Crystal & Symmetry & Case & Theory & Median mean free path of heat-carrying phonons [nm] & v$_{median}$ of heat-carrying phonons [km s⁻¹] & Median lifetime of heat-carrying phonons [ps] \\
\hline
monoclinic Sr$_2$ZnSbN & P2$_1$/m & 300 K & r²SCAN+rVV10 & 25 & 2.2 & 11 \\
otavite (CdCO$_3$) & R$\bar{3}$c & 300 K & r2SCAN & 16 & 2.3 & 6.6 \\
orthorhombic TlMnCl$_3$ & Pnma & 300 K & r²SCAN+U+rVV10 & 14 & 1.4 & 11 \\
tetragonal CoAs$_2$O$_4$ & P4$_2$/m & 600 K & r²SCAN+U & 17 & 2.6 & 6.4 \\
rhombohedral SnP$_2$Se$_6$ & R3 & 600 K & r²SCAN+rVV10 & 22 & 1.9 & 9.6 \\
tetragonal AgHg$_2$AlTe$_4$ & I$\bar{4}$2m & 300 K & r²SCAN+rVV10 & 15 & 1.4 & 12 \\
cubic KMgBO$_3$ & P2$_1$3 & 300 K & r2SCAN & 14 & 2.9 & 4.4 \\
Ca2CuCoN2 & Pmmm & at 600 K & r2SCAN & 9.4 & 3.6 & 2.8 \\
CaGe(BO3)2 & R-3 & at 600 K & r2SCAN & 19 & 4.1 & 3.9 \\
hexagonal Cs$_2$Mo$_3$O$_9$(SeO$_3$) & P6$_3$ & 300 K & r2SCAN & 4.4 & 1.6 & 4.3 \\
monoclinic CrPTeS$_3$ & C2/m & 600 K & r²SCAN+rVV10 & 33 & 2.4 & 13 \\
sulvanite-type Cu$_3$VSe$_4$ & - & 300 K & r2SCAN & 110 & 1.8 & 56 \\
monoclinic La$_2$MnO$_6$ & C2/c & 600 K & r²SCAN+U & 9.6 & 2.5 & 3.1 \\
hexagonal La$_2$Si$_3$O$_9$ & P6$_3$/m & 300 K & r2SCAN & 15 & 2.3 & 6.3 \\
CuCrTeO6 & P42nm & at 600 K & r2SCAN & 16 & 3.8 & 3.8 \\
orthorhombic KBaPO$_4$ & Pnma & 300 K & r2SCAN & 8.2 & 2.4 & 3.4 \\